{"compound": "Ga2Se2S", "space_group": "Cc, monoclinic", "method": "r2SCAN", "remark": "signs depend on the cell's orientation", "piezoelectric stress coefficient (e31) [C/m²]": -0.08, "piezoelectric stress coefficient (e32) [C/m²]": -0.03, "piezoelectric stress coefficient (e33) [C/m²]": 0.12, "piezoelectric stress coefficient (e35) [C/m²]": -0.10}